Computed values

At the r2SCAN level, TiCo2Al3 (space group P4/mmm, No. 123) shows a cell volume V (Z = 1) of 77.58 Å³. According to HSE06, Nb5Zn (space group P-62m) has a cell volume V (6 atoms) of 106.3 Å³.